Simulation summary

formula	space group	case	expt.	method	remark	result
chalcopyrite ZnGeAs2	I-42d	-	-	HSE06 with spin–orbit coupling	-	undoped conductivity over relaxation time (600 K) 0.00021 ×10¹⁸ per Ω m s; undoped conductivity over relaxation time (900 K) 0.0099 ×10¹⁸ per Ω m s
Ta3W2Nb	P4/mmm, No. 123	-	-	SG4	without LO-TO splitting	highest zone-center phonon frequency 212 cm⁻¹
Ti2GaSi	Amm2, No. 38	-	-	r²SCAN	-	resistivity times mean free path along worst axis 24.3 ×10⁻¹⁶ Ω m²
FeC3O3S	P-1, No. 2	-	-	r2SCAN+rVV10	-	mean Bader basin volume (Fe) 9.8 Å³; mean Bader basin volume (C) 10.4 Å³; mean Bader basin volume (O) 19.2 Å³; mean Bader basin volume (S) 26.5 Å³
Ag2CdTiS4	I-42m	-	-	r2SCAN shifted to the HSE06 gap	-	computed onset above band gap 0.68 eV; onset of direct absorption at 10 per μm 2.79 eV; direct absorption at 589 nm 0.00 per μm; efficiency of an ideal solar cell 0.5 μm thick by direct absorption 10.0 %
La2TeI2	R-3m	-	-	r2SCAN+rVV10	-	volume 38.6 Å³ per atom
TaWIrNi5	Amm2, No. 38	-	-	PET-OMat-S (machine-learned potential)	without LO-TO splitting	highest zone-center phonon frequency 265 cm⁻¹
KYSiS4	P21	-	-	r²SCAN	-	distance to the next valence band 0.01 eV
TlCrF3	P4/mbm, No. 127	-	-	r2SCAN+U	-	distance to the next valence band of its spin 0.17 eV
Ta4Nb2Si3C3	C2/c, No. 15	-	-	r²SCAN	-	computed band gap 0.00 eV
Y3PtPd2Sn3	P-62m, No. 189	-	-	HSE	-	density of states within about 0.2 eV of the Fermi level 0.275 states/eV per atom
SrNiRh	Imma	-	-	r²SCAN	metallic, and in good metals electrons carry most of the heat	electronic thermal conductivity by Wiedemann Franz at 300 K 32 W/(m K); bulk over shear modulus 2.34; longitudinal sound speed 4.44 km/s; transverse sound speed 2.32 km/s; mean sound speed 2.59 km/s; Debye temperature 296 K; minimum lattice thermal conductivity 0.74 W/(m K)
Al2SiAs2Se2	P-42m, No. 111	-	-	DD-RSH-CAM with spin-orbit coupling	-	computed excess of the least direct gap over the band gap by DD-RSH-CAM 0.24 eV
(11-22) WC-type vanadium(III) nitride surface	-	-	VN (Fm-3m): work function 2.75 eV (thermionic emission)	r²SCAN	-	work function 3.28 eV
elemental silicon clathrate VIII	-	-	-	r2SCAN with spin–orbit coupling	-	valence spin splitting 0.00 meV; conduction spin splitting 0.00 meV
Cs2CaBr3Cl	Immm	-	-	r2SCAN+rVV10	-	formation energy -2.30 eV per atom
LaAg3P2S8	C2/c	As on S's site, site 8f at 0.13 0.05 0.02, in the growth that favours it most	-	r2SCAN with HSE06 band edges	-	formation energy with Fermi level at valence band top (charge 0) 1.02 eV; formation energy with Fermi level at valence band top (charge -1) 2.41 eV
CrB-type zirconium monosilicide	-	dilute Sn impurity	-	r²SCAN	it replaces Si	heat of solution at saturation 0.95 eV; change of volume 10.6 Å³ per solute atom
CuMn2CrO6	P1	-	-	r2SCAN+U	-	rms displacement along one axis at 0 K (Cu) 0.040 Å; rms displacement along one axis at 0 K (Mn) 0.036 Å; rms displacement along one axis at 0 K (Cr) 0.036 Å; rms displacement along one axis at 0 K (O) 0.052 Å
LiBC2O4F2·2H2O	P2_1/c, No. 14	-	-	r2SCAN+rVV10	-	mean phonon frequency (Li) 360 cm-1; mean phonon frequency (H) 1691 cm-1; mean phonon frequency (B) 884 cm-1; mean phonon frequency (C) 970 cm-1; mean phonon frequency (O) 498 cm-1; mean phonon frequency (F) 346 cm-1
CaMgSb	I4/mmm, No. 139	-2% uniaxial strain parallel to [001]	-	PET-OMat-S (machine-learned potential)	-	energy relative to the unstrained cell 3.023 meV/atom; uniaxial stress, positive in tension -1.817 GPa
Ag2ZnAl	Imm2, No. 44	-	-	r²SCAN	-	permittivity at 633 nm (ε1) -12; permittivity at 633 nm (ε2) 26
Sc3ZnGa	Cmcm, No. 63	-	-	r²SCAN	-	plasma frequency 2.98 eV; rms Fermi velocity 3.39 ×10⁵ m/s; resistivity times mean free path 21.2 ×10⁻¹⁶ Ω m²; lowest plasma frequency 1.64 eV; highest plasma frequency 3.50 eV; resistivity times mean free path along best axis 15.9 ×10⁻¹⁶ Ω m²
TeSe2O6	R3	-	-	GW (G0W0 from r2SCAN)	-	computed least direct gap 2.73 eV; quasiparticle weight at valence top 0.76; quasiparticle weight at conduction bottom 0.79; computed band gap with spin-orbit coupling 2.43 eV; computed least direct gap with spin-orbit coupling 2.45 eV
C20H10N4O2	P-1, No. 2	-	-	r2SCAN with spin–orbit coupling	-	valence spin splitting 0.00 meV; valence spin splitting coefficient α 0.00 eV Å; conduction spin splitting 0.00 meV; conduction spin splitting coefficient α 0.00 eV Å
NiSi2(111) (Fm-3m) contact to CeO2(111) (Fm-3m)	-	-	-	r2SCAN+rVV10 with HSE06 band edges	this method failed a lab check: a barrier's change between two metals on one substrate	electron barrier 0.73 eV; hole barrier 2.75 eV
Hf2Ni9As	P4/mmm	-	-	r²SCAN	-	field gradient Vzz (Hf) 1.61 ×10²¹ V/m²; field gradient's asymmetry (Hf) 0.00; quadrupole coupling size (Hf) 131 MHz; highest NQR line (Hf) 28.1 MHz; field gradient Vzz (As) 1.92 ×10²¹ V/m²; field gradient's asymmetry (As) 0.00
Rb3Cd2MnCl9	P-3m1, No. 164	-	-	r2SCAN+U+rVV10 shifted to the HSE06 gap	-	refractive index at long wavelengths 1.76; electronic permittivity 3.09; refractive index at 589 nm 1.79; birefringence at long wavelengths 0.001; birefringence at 589 nm 0.001; Abbe number 33
Cr(110)/KCl(001) (rock salt type) interface	-	-	-	r2SCAN+rVV10 with HSE06 band edges	-	electron barrier 1.53 eV
Mg4CuO5	I4/mmm	-	-	PBEsol+DMFT	-	computed band gap 3.62 eV
TaVB4	Pmma, No. 51	-	-	SG4	-	volume 8.4 Å³ per atom
NaY(SeO3)2	Pna2_1, No. 33	-	-	r²SCAN	-	formation energy -1.91 eV per atom